DFT results

r2SCAN+rVV10 shifted to the HSE06 gap run on Ba₄SbPO (I4mm, #107) finished: ordinary index n_o at 589 nm (E ⊥ c) = 3.06, refractive index n in the crystallographic c direction at λ = 589 nm = 3.43
r2SCAN shifted to the HSE06 gap run on K3Ca2IrO6 (C2/m) finished: refractive index n along [010] at λ = 589 nm = 1.01, refractive index n_a at 589 nm = 1.58, RI (λ = 589 nm, ⊥ ab plane) = 2.14
r2SCAN+rVV10 shifted to the HSE06 gap run on Rb4CaBr6 (R-3c) finished: ordinary index n_o at 589 nm (E ⊥ c) = 1.69, refractive index n in the crystallographic c direction at λ = 589 nm = 1.70
r2SCAN shifted to the HSE06 gap run on Na₃AlO₃ (P2₁/c, #14) finished: refractive index n along [010] at λ = 589 nm = 1.58, index of refraction at 32° to the a-axis for a wavelength of 589 nm = 1.58, principal refractive index at 589 nm (axis inclined 28° to c) = 1.59
r2SCAN shifted to the HSE06 gap run on CuCdZnF₆ (P3̄1c, #163) finished: ordinary index n_o at 589 nm (E ⊥ c) = 1.52, refractive index n in the crystallographic c direction at λ = 589 nm = 1.50
r2SCAN+rVV10 shifted to the HSE06 gap run on BaLaAgTeS₂ (Cmcm, #63) finished: refractive index n_a at 589 nm = 2.74, refractive index n along [010] at λ = 589 nm = 2.65, refractive index n in the crystallographic c direction at λ = 589 nm = 2.66
r2SCAN shifted to the HSE06 gap run on T′-Sm2CuO4 (I4/mmm) finished: ordinary index n_o at 589 nm (E ⊥ c) = 2.59, refractive index n in the crystallographic c direction at λ = 589 nm = 1.97
r2SCAN+rVV10 shifted to the HSE06 gap run on C₁₃H₁₄CuN₂O₆ (P1̄, #2) finished: principal refractive index at 589 nm (axis inclined 55° to c) = 1.55, refractive index at 589 nm for light polarized at 26° to b = 2.05, index of refraction at 42° to the a-axis for a wavelength of 589 nm = 2.77
r2SCAN+rVV10 shifted to the HSE06 gap run on RbCaYCl₆ (P3̄1c, #163) finished: ordinary index n_o at 589 nm (E ⊥ c) = 1.64, refractive index n in the crystallographic c direction at λ = 589 nm = 1.63
r2SCAN+U shifted to the HSE06 gap run on CaMoO₃ (P1̄, #2) finished: index of refraction at 44° to the a-axis for a wavelength of 589 nm = 2.10, n(589 nm) nearly ⊥ ab = 2.49, refractive index at 589 nm for light polarized at 42° to b = 2.64
r2SCAN+rVV10 shifted to the HSE06 gap run on C₄H₆Cl₄N₂Te (P1̄, #2) finished: principal refractive index at 589 nm (axis inclined 35° to c) = 1.85, index of refraction at 43° to the a-axis for a wavelength of 589 nm = 1.86, refractive index at 589 nm for light polarized at 41° to b = 1.97
r2SCAN+rVV10 shifted to the HSE06 gap run on Sb2O2(SO4) (P21212) finished: refractive index n_a at 589 nm = 1.96, refractive index n along [010] at λ = 589 nm = 1.98, refractive index n in the crystallographic c direction at λ = 589 nm = 1.91
r2SCAN shifted to the HSE06 gap run on BaCa4Co2N4 (P4/ncc) finished: ordinary index n_o at 589 nm (E ⊥ c) = 2.91, refractive index n in the crystallographic c direction at λ = 589 nm = 2.95
r2SCAN+rVV10 shifted to the HSE06 gap run on RbTl₂PaSe₄ (P2/m, #10) finished: n(589 nm) nearly ⊥ ab = 2.72, refractive index n along [010] at λ = 589 nm = 3.03, index of refraction at 6° to the a-axis for a wavelength of 589 nm = 3.43
r2SCAN+U+rVV10 shifted to the HSE06 gap run on NaMnIBr2 (P21/m) finished: index of refraction at 4° to the a-axis for a wavelength of 589 nm = 1.91, n(589 nm) nearly ⊥ ab = 1.95, refractive index n along [010] at λ = 589 nm = 1.97
r2SCAN shifted to the HSE06 gap run on Mg₂Te₂O₇ (Cm, #8) finished: n(589 nm) nearly ⊥ ab = 1.84, refractive index n along [010] at λ = 589 nm = 1.90, index of refraction at 4° to the a-axis for a wavelength of 589 nm = 1.98
r2SCAN+rVV10 shifted to the HSE06 gap run on FrZnCmTe3 (Cmcm) finished: refractive index n_a at 589 nm = 2.95, refractive index n along [010] at λ = 589 nm = 2.67, refractive index n in the crystallographic c direction at λ = 589 nm = 2.94
r2SCAN+rVV10 shifted to the HSE06 gap run on CH3O7PrS (P43) finished: ordinary index n_o at 589 nm (E ⊥ c) = 1.68, refractive index n in the crystallographic c direction at λ = 589 nm = 1.66
r2SCAN shifted to the HSE06 gap run on Bi3AsO7 (C2221) finished: refractive index n_a at 589 nm = 2.48, refractive index n along [010] at λ = 589 nm = 2.53, refractive index n in the crystallographic c direction at λ = 589 nm = 2.52
r2SCAN+rVV10 shifted to the HSE06 gap run on InPS4 (P-42c) finished: ordinary index n_o at 589 nm (E ⊥ c) = 2.33, refractive index n in the crystallographic c direction at λ = 589 nm = 2.19; vs expt.: InPS4 (I-4): refractive index = 2.4253 (at 508.6 nm, in the basal plane), refractive index = 2.5125 (at 508.6 nm, along c)
r2SCAN+rVV10 shifted to the HSE06 gap run on CsMgScBr₆ (P312, #149) finished: ordinary index n_o at 589 nm (E ⊥ c) = 1.78, refractive index n in the crystallographic c direction at λ = 589 nm = 1.77
r2SCAN+rVV10 shifted to the HSE06 gap run on C₁₄H₁₂F₂N₆O₂S (P1̄, #2) finished: refractive index at 589 nm for light polarized at 41° to b = 1.61, index of refraction at 47° to the a-axis for a wavelength of 589 nm = 1.86, principal refractive index at 589 nm (axis inclined 41° to c) = 1.92
r2SCAN+U shifted to the HSE06 gap run on DyFeGe₂O₇ (C2/m, #12) finished: principal refractive index at 589 nm (axis inclined 56° to c) = 1.90, refractive index n along [010] at λ = 589 nm = 1.92, index of refraction at 28° to the a-axis for a wavelength of 589 nm = 1.95
r2SCAN+rVV10 shifted to the HSE06 gap run on CsErSnI₆ (P312, #149) finished: ordinary index n_o at 589 nm (E ⊥ c) = 2.22, refractive index n in the crystallographic c direction at λ = 589 nm = 2.12